CeScSb in I4/mmm, tetragonal by r²SCAN => density 6.00 g/cm³, cohesive energy 4.50 eV/atom
Ba8Ta16O31 in I4/mmm, tetragonal by r²SCAN => density 9.93 g/cm³, energy above competing phases 38 meV/atom, cohesive energy 7.07 eV/atom, states at Fermi level 0.15 per eV per atom
La2Sc6SbAs7 in Imm2, orthorhombic by r²SCAN => density 5.261 g/cm³, mean distance to the nearest neighbour 2.784 Å, lattice constant a 8.136 Å, lattice constant b 11.41 Å, lattice constant c 8.114 Å, mean distance from the La site to its 6 nearest neighbours 2.981 Å
amorphous Ti42Al29Hf29 oxide by r2SCAN+rVV10 (remark: a learned potential made the glass) => density 5.519 g/cm³, Young's modulus 142.487 GPa, mean coordination of the cations 5.614, mean bond length 1.969 Å, formation energy -3.398 eV/atom